Compound; Symmetry; Case; Theory; Remark; Result
niobium oxydichloride; C2, monoclinic; -; r²SCAN+rVV10; -; "electron mass (along b) 0.45 m_e; electron mass (at 5° from c) 1.8 m_e; electron mass (at 5° from the normal to the bc plane) 11 m_e"
Ga8Ni4Ca; C2/m, monoclinic; Pt_{Ni} defect, 1 out of 8; LDA; doubtful: it includes the strain energy of another functional's geometry; substitution energy -0.40 eV